formula, symmetry, method, largest transfer integral within the frontier d-band manifold [eV], on-site energy spread within the frontier d manifold [eV], frontier d-band width [eV], dimensionality of the network of ions linked by large transfer integrals
YCu3O6H6Cl3, P-3m1, r²SCAN, 0.134, 0.00, 0.94, 2